Computed values

GeTeS2 (Pbcm) by r2SCAN+rVV10 => lowest principal plasma energy 0.10 eV, intermediate principal plasma energy normalized to the largest 0.77, flat-surface absorptance averaged over the solar spectrum 57 %, visible light transmittance of a film 200 nm thick 7 %, LSPR quality factor −ε′/ε″ (λ = 555 nm) 0.00, reflectance at 555 nm 31 %
LiBF₄·H₂O (Pnna) by r2SCAN => average Bader charge of Li 0.92 e, average Bader charge of H 0.62 e, average Bader charge of B 2.52 e, average Bader charge of O -1.23 e, average Bader charge of F -0.86 e
scheelite-type EuMoO₄ by r2SCAN+U+rVV10 => volume per atom 13.4 Å³ per atom
Ir4MgCd2Si (Amm2) by PBEsol => electronic density of states near the Fermi level (within about 0.4 eV) 0.444 states/eV per atom, mixing energy relative to Ir₄Cd₃Si and Ir₄Mg₃Si in the I4/mmm structure -13.57 meV atom⁻¹
KZnMnBr₅ (C2/c) by r2SCAN+U+rVV10 => formation energy -1.34 eV/atom
Co3IrTe8 (C2/m) by r2SCAN+rVV10 => ρλ figure of merit along the worst transport axis 31.6 ×10⁻¹⁶ Ω m²
Ag3InP2O8 (C2/m), -1.5% biaxial strain in the (001) plane by HSE06 => volume per atom 12.7 Å³ per atom
Ca₂CoGa₃ (P6₃/mmc) by r2SCAN => ρλ figure of merit along the worst transport axis 31.2 ×10⁻¹⁶ Ω m²
Bi₂S₂Te (R3̄m), 2D form, 2-layer stack by r2SCAN+rVV10 => cleaving energy 0.30 J m-2
Sr₃Ir₃Zn (Cmcm) by r2SCAN => volume per atom 24.1 Å³ per atom
wulfenite (PbMoO₄), positive charge carriers (holes) by r2SCAN + spin-orbit coupling => thermopower S with 1e+18 carriers/cm³ at 600 K 764 uV/K, thermopower S with 1e+19 carriers/cm³ at 600 K 565 uV/K, thermopower S with 1e+20 carriers/cm³ at 600 K 367 uV/K, thermopower S with 1e+21 carriers/cm³ at 600 K 173 uV/K
calcite-type InBO₃ (R3̄c), (101̄7) slab by r2SCAN => specific surface energy 1.20 J m-2
amorphous Sb31Te69 by r2SCAN+rVV10 (remark: a learned potential made the glass) => mass per unit volume 5.86 g/cc
CdZnS2 (Pmn21) by r2SCAN => frequency ω of the strongest infrared-active mode 241 cm⁻¹, highest infrared intensity among the vibrational modes 355 km/mol, total integrated IR intensity 1104 km/mol, highest infrared-active longitudinal optical mode frequency 337 cm⁻¹
Sc2Hf2O7 (Fd-3m) by r2SCAN => theoretical density 7.056 g/cc, average nearest-neighbour interatomic distance 2.091 Å, unit-cell edge length a 10.17 Å, mean bond length between the Sc site and its 8 nearest neighbours 2.336 Å
Pt₃Cu₇ (C2/m) by r2SCAN => K0 195 GPa
C₄H₆ClLiN₂ (Pca2₁), positive charge carriers (holes) by HSE06 + spin-orbit coupling => thermopower S with 1e+18 carriers/cm³ at 600 K 740 uV/K, thermopower S with 1e+19 carriers/cm³ at 600 K 542 uV/K, thermopower S with 1e+20 carriers/cm³ at 600 K 342 uV/K, thermopower S with 1e+21 carriers/cm³ at 600 K 133 uV/K
Ag₂HgSiS₄ (I4̄2m) by HSE06 + spin-orbit coupling => intrinsic conductivity normalised by the relaxation time τ at 900 K 0.00060 ×10¹⁸ per Ω m s
Mg2IrGa6 (P-3m1) by r2SCAN => dip position in the reflection spectrum 460 nm, reflectance R(λ_dip) 55 %
Sc₂GaAl₃ (R3̄m) by PBEsol => lowest zone-centre optic mode frequency (negative when imaginary) 111.6 cm⁻¹
Ra2LaAmO6 (I4/m) by r2SCAN => size of the spin moment per americium atom with spin-orbit interaction included 3.81 μ_B
MoFe₂GaN (P4/mmm) by r2SCAN => ρλ figure of merit along the worst transport axis 20.4 ×10⁻¹⁶ Ω m², spin polarization of the current -61 %
NbPtSe4 (Cm) by r2SCAN+rVV10 => Pt 5d partial density of states at the Fermi level per eV per Pt atom 0.83, Nb 4d partial density of states at the Fermi level per eV per Nb atom 0.96, Se 4p partial density of states at the Fermi level per eV per Se atom 0.45
SrCo₆As₄ (P6̄m2) by r2SCAN => ρλ figure of merit along the worst transport axis 85.3 ×10⁻¹⁶ Ω m²